r2SCAN+U+rVV10 gives O1-CoO$_2$ (at 600 K) an a-axis κ$_{ph}$ within one 100 nm crystallite of 59 W m⁻¹ K⁻¹, a lattice thermal conductivity along the b axis within a single 100 nm grain of 59 W m⁻¹ K⁻¹ and a c-axis κ$_{ph}$ within one 100 nm crystallite of 1.6 W m⁻¹ K⁻¹. DFT (r2SCAN) gives phase Egg (AlSiO$_3$(OH)) (at 600 K) an a-axis κ$_{ph}$ within one 100 nm crystallite of 5.4 W m⁻¹ K⁻¹, a lattice thermal conductivity along the b axis within a single 100 nm grain of 5.1 W m⁻¹ K⁻¹ and a c-axis κ$_{ph}$ within one 100 nm crystallite of 8.4 W m⁻¹ K⁻¹. DFT (r2SCAN) predicts that LaAuO3 (P21/m) (at 600 K) has an a-axis κ$_{ph}$ within one 100 nm crystallite of 2.5 W m⁻¹ K⁻¹, a lattice thermal conductivity along the b axis within a single 100 nm grain of 4.9 W m⁻¹ K⁻¹ and a c-axis κ$_{ph}$ within one 100 nm crystallite of 3.5 W m⁻¹ K⁻¹. DFT (r2SCAN) predicts that BaPr$_2$PdO$_5$ (#127) (at 300 K) has an a-axis κ$_{ph}$ within one 100 nm crystallite of 2.3 W m⁻¹ K⁻¹, a lattice thermal conductivity along the b axis within a single 100 nm grain of 2.3 W m⁻¹ K⁻¹ and a c-axis κ$_{ph}$ within one 100 nm crystallite of 2.3 W m⁻¹ K⁻¹. r2SCAN+rVV10 predicts that Ca$_4$Te$_2$SeS (#10) (at 600 K) has an a-axis κ$_{ph}$ within one 100 nm crystallite of 1.8 W m⁻¹ K⁻¹, a lattice thermal conductivity along the b axis within a single 100 nm grain of 1.9 W m⁻¹ K⁻¹ and a c-axis κ$_{ph}$ within one 100 nm crystallite of 1.8 W m⁻¹ K⁻¹. DFT (r2SCAN) predicts that Tb$_2$SiO$_4$Se (#57) (at 600 K) has an a-axis κ$_{ph}$ within one 100 nm crystallite of 1.2 W m⁻¹ K⁻¹, a lattice thermal conductivity along the b axis within a single 100 nm grain of 1.8 W m⁻¹ K⁻¹ and a c-axis κ$_{ph}$ within one 100 nm crystallite of 1.2 W m⁻¹ K⁻¹. r2SCAN+rVV10 gives Si$_2$Te$_3$ (#162) (at 300 K) an a-axis κ$_{ph}$ within one 100 nm crystallite of 3.0 W m⁻¹ K⁻¹, a lattice thermal conductivity along the b axis within a single 100 nm grain of 3.0 W m⁻¹ K⁻¹ and a c-axis κ$_{ph}$ within one 100 nm crystallite of 0.59 W m⁻¹ K⁻¹. DFT (r2SCAN) gives Ba$_2$Gd(BO$_3$)$_2$Cl (#11) (at 300 K) an a-axis κ$_{ph}$ within one 100 nm crystallite of 1.1 W m⁻¹ K⁻¹, a lattice thermal conductivity along the b axis within a single 100 nm grain of 1.1 W m⁻¹ K⁻¹ and a c-axis κ$_{ph}$ within one 100 nm crystallite of 0.82 W m⁻¹ K⁻¹. DFT (r2SCAN) gives MgP4 (P21/c) (at 600 K) an a-axis κ$_{ph}$ within one 100 nm crystallite of 2.3 W m⁻¹ K⁻¹, a lattice thermal conductivity along the b axis within a single 100 nm grain of 3.0 W m⁻¹ K⁻¹ and a c-axis κ$_{ph}$ within one 100 nm crystallite of 3.0 W m⁻¹ K⁻¹. r2SCAN+U gives Co2FeF6 (P42/mnm) (at 300 K) an a-axis κ$_{ph}$ within one 100 nm crystallite of 5.7 W m⁻¹ K⁻¹, a lattice thermal conductivity along the b axis within a single 100 nm grain of 5.7 W m⁻¹ K⁻¹ and a c-axis κ$_{ph}$ within one 100 nm crystallite of 7.8 W m⁻¹ K⁻¹. r2SCAN+U gives La$_2$CrSbO$_7$ (#74) (at 300 K) an a-axis κ$_{ph}$ within one 100 nm crystallite of 2.9 W m⁻¹ K⁻¹, a lattice thermal conductivity along the b axis within a single 100 nm grain of 3.3 W m⁻¹ K⁻¹ and a c-axis κ$_{ph}$ within one 100 nm crystallite of 2.8 W m⁻¹ K⁻¹. DFT (r2SCAN) gives FePt3O8 (P63mc) (at 600 K) an a-axis κ$_{ph}$ within one 100 nm crystallite of 6.7 W m⁻¹ K⁻¹, a lattice thermal conductivity along the b axis within a single 100 nm grain of 6.7 W m⁻¹ K⁻¹ and a c-axis κ$_{ph}$ within one 100 nm crystallite of 2.3 W m⁻¹ K⁻¹. DFT (r2SCAN) predicts that Ga2P3O9F3 (P63/m) (at 300 K) has an a-axis κ$_{ph}$ within one 100 nm crystallite of 1.1 W m⁻¹ K⁻¹ and a lattice thermal conductivity along the b axis within a single 100 nm grain of 1.1 W m⁻¹ K⁻¹. r2SCAN+rVV10 gives Cs$_2$AgTaS$_4$ (#70) (at 300 K) an a-axis κ$_{ph}$ within one 100 nm crystallite of 0.67 W m⁻¹ K⁻¹, a lattice thermal conductivity along the b axis within a single 100 nm grain of 0.29 W m⁻¹ K⁻¹ and a c-axis κ$_{ph}$ within one 100 nm crystallite of 0.28 W m⁻¹ K⁻¹. r2SCAN+U predicts that MnVO$_3$ (#2) (at 600 K) has an a-axis κ$_{ph}$ within one 100 nm crystallite of 3.6 W m⁻¹ K⁻¹, a lattice thermal conductivity along the b axis within a single 100 nm grain of 3.5 W m⁻¹ K⁻¹ and a c-axis κ$_{ph}$ within one 100 nm crystallite of 3.1 W m⁻¹ K⁻¹. r2SCAN+rVV10 predicts that MgAl2Se4 (I-42m) (at 600 K) has an a-axis κ$_{ph}$ within one 100 nm crystallite of 5.0 W m⁻¹ K⁻¹, a lattice thermal conductivity along the b axis within a single 100 nm grain of 5.0 W m⁻¹ K⁻¹ and a c-axis κ$_{ph}$ within one 100 nm crystallite of 2.0 W m⁻¹ K⁻¹. DFT (r2SCAN) gives CaGa$_2$S$_4$ (#70) (at 300 K) an a-axis κ$_{ph}$ within one 100 nm crystallite of 2.0 W m⁻¹ K⁻¹, a lattice thermal conductivity along the b axis within a single 100 nm grain of 1.6 W m⁻¹ K⁻¹ and a c-axis κ$_{ph}$ within one 100 nm crystallite of 1.0 W m⁻¹ K⁻¹. DFT (r2SCAN) predicts that MgB2C2 (Pnnm) (at 300 K) has an a-axis κ$_{ph}$ within one 100 nm crystallite of 35 W m⁻¹ K⁻¹, a lattice thermal conductivity along the b axis within a single 100 nm grain of 7.3 W m⁻¹ K⁻¹ and a c-axis κ$_{ph}$ within one 100 nm crystallite of 55 W m⁻¹ K⁻¹. r2SCAN+rVV10 predicts that Sr$_3$P$_4$ (#43) (at 600 K) has an a-axis κ$_{ph}$ within one 100 nm crystallite of 1.1 W m⁻¹ K⁻¹, a lattice thermal conductivity along the b axis within a single 100 nm grain of 0.94 W m⁻¹ K⁻¹ and a c-axis κ$_{ph}$ within one 100 nm crystallite of 1.1 W m⁻¹ K⁻¹. DFT (r2SCAN) gives layered double perovskite La$_2$CuSnO$_6$ (at 600 K) an a-axis κ$_{ph}$ within one 100 nm crystallite of 1.7 W m⁻¹ K⁻¹, a lattice thermal conductivity along the b axis within a single 100 nm grain of 1.9 W m⁻¹ K⁻¹ and a c-axis κ$_{ph}$ within one 100 nm crystallite of 1.1 W m⁻¹ K⁻¹. DFT (r2SCAN) gives Lu$_2$Mo$_3$O$_{12}$ (#15) (at 300 K) an a-axis κ$_{ph}$ within one 100 nm crystallite of 1.3 W m⁻¹ K⁻¹, a lattice thermal conductivity along the b axis within a single 100 nm grain of 1.5 W m⁻¹ K⁻¹ and a c-axis κ$_{ph}$ within one 100 nm crystallite of 1.2 W m⁻¹ K⁻¹. DFT (r2SCAN) gives Ca3SeS2 (P-3m1) (at 600 K) an a-axis κ$_{ph}$ within one 100 nm crystallite of 4.0 W m⁻¹ K⁻¹, a lattice thermal conductivity along the b axis within a single 100 nm grain of 4.0 W m⁻¹ K⁻¹ and a c-axis κ$_{ph}$ within one 100 nm crystallite of 3.1 W m⁻¹ K⁻¹. DFT (r2SCAN) predicts that Nd$_3$NiAlS$_7$ (#173) (at 600 K) has an a-axis κ$_{ph}$ within one 100 nm crystallite of 0.72 W m⁻¹ K⁻¹, a lattice thermal conductivity along the b axis within a single 100 nm grain of 0.72 W m⁻¹ K⁻¹ and a c-axis κ$_{ph}$ within one 100 nm crystallite of 1.1 W m⁻¹ K⁻¹. r2SCAN+rVV10 predicts that CdGa2SnAs4 (I-42m) (at 600 K) has an a-axis κ$_{ph}$ within one 100 nm crystallite of 3.1 W m⁻¹ K⁻¹, a lattice thermal conductivity along the b axis within a single 100 nm grain of 3.1 W m⁻¹ K⁻¹ and a c-axis κ$_{ph}$ within one 100 nm crystallite of 2.4 W m⁻¹ K⁻¹.